Computed values

TiPtS3Se (space group P3m1) by rVV10 → cell volume 122.5 Å³, number of formula units Z 1, volume per atom 20.42 Å³
Sc2RuZn2 (space group I4/mmm) by DFT-PBEsol → cell volume V (Z = 2) 165.2 Å³
PtNiGeSi (space group Pm) by DFT-PBE → unit cell volume 117.6 Å³, number of atoms in the cell 8, volume per atom 14.70 Å³
InGaAl2Sb4 (space group Cm) by DFT-PBE → unit-cell volume (16 atoms) 506.3 Å³
Ca2LaGaN (space group P4/mmm) by PET-MAD-S 1.6 (machine-learned potential) → unit-cell volume 118.5 Å³, number of formula units Z 1
CdMg2N2 (space group P-3m1) by PBE+D3 → unit cell volume 65.23 Å³, number of atoms in the cell 5
KLaZrTiO6 (space group I-4) by PET-MAD-S 1.6 (machine-learned potential) → cell volume 256.5 Å³, number of formula units Z 2
Pd8SbSe2 (space group C2/m) by PET-MAD-S 1.6 (machine-learned potential) → conventional cell volume 363.2 Å³, number of atoms in the cell 22, volume per atom 16.51 Å³
SnBiSbTe4 (space group R3m) by rVV10 → unit cell volume (hexagonal axes, Z = 3) 730.1 Å³
AuBiOTe (space group Cmme) by OFR2 → unit cell volume 340.7 Å³, number of formula units Z 4, volume per atom 21.29 Å³
chalcopyrite CuBSe2 by DFT (LDA) → volume of the conventional unit cell (Z = 4) 257.8 Å³, volume per atom 16.12 Å³
CrNi6Ge (space group P4/mmm) by MACE-MPA-0 (machine-learned potential) → volume of the conventional unit cell (8 atoms) 90.36 Å³, volume per atom 11.29 Å³
CuO (space group P42/mmc) by DFT-r2SCAN → unit-cell volume (Z = 2) 43.13 Å³
Ba4CaMn2MoO12 (space group R3m) by r2SCAN+U → cell volume V (hexagonal axes) 863.4 Å³, number of atoms in the cell 60
LaHg3Al (space group I4mm) by DFT (LDA) → unit cell volume (10 atoms) 228.5 Å³
SiGe4C3 (space group I-42m) by rSCAN → cell volume V (16 atoms) 225.0 Å³
Al2IrO5 (space group P21/c) by DFT-r2SCAN → unit cell volume 592.6 Å³, number of formula units Z 8
Rb2K3O3 (space group Cm) by r2SCAN+rVV10 → unit-cell volume (Z = 4) 906.6 Å³, volume per atom 28.33 Å³
Na4Pt3O8 (space group R-3m) by DFT-r2SCAN → unit-cell volume (hexagonal axes, 45 atoms) 567.0 Å³, volume per atom 12.60 Å³
YCu3Al2 (space group P6/mmm) by DFT-r2SCAN → unit-cell volume 94.23 Å³, number of formula units Z 1
Y4BeBr5 (space group C2/m) by r2SCAN+rVV10 → conventional cell volume 555.6 Å³, number of atoms in the cell 20
HfRuI6 (space group P-31m) by r2SCAN+D3(BJ) → unit cell volume 289.2 Å³, number of atoms in the cell 8, volume per atom 36.15 Å³
Bi3CuGeSe7 (space group P63) by DFT-PBEsol → unit cell volume (Z = 2) 595.1 Å³, volume per atom 24.80 Å³
LiCr2IO6 (space group R3) by DFT-r2SCAN → volume of the unit cell (hexagonal axes, Z = 3) 324.8 Å³, volume per atom 10.83 Å³
ScWN3 (space group Pna21) by DFT-r2SCAN → unit cell volume 220.4 Å³, number of atoms in the cell 20
CuAl (space group Pm-3m) by SevenNet-0 (machine-learned potential) → cell volume V 26.61 Å³, number of formula units Z 1, volume per atom 13.31 Å³
Pt5PbP (space group P4/mmm) by DFT-r2SCAN → volume of the unit cell 115.2 Å³, number of atoms in the cell 7
MgZnSeTe (space group Pmm2) by DFT-PBEsol → unit-cell volume 108.9 Å³, number of formula units Z 1, volume per atom 27.23 Å³
In26AlP27 (space group F-43m) by r2SCAN+rVV10 → volume of the conventional unit cell (216 atoms) 5460 Å³, volume per atom 25.28 Å³
InBAsBi (space group R3m) by DFT-PBE → volume of the unit cell (hexagonal axes, Z = 3) 305.2 Å³
Ag2CoGeSe4 (space group Pmn21) by DFT-HSE06 (remark: not the ground state) → unit cell volume 399.4 Å³, number of atoms in the cell 16
Sr3Ag2In7 (space group R-3m) by DFT-r2SCAN → cell volume V (hexagonal axes) 963.0 Å³, number of formula units Z 3